According to HSEsol, Al2WMo in P4mm has a volume of the unit cell of 59.90 Å³ and a number of atoms in the cell of 4.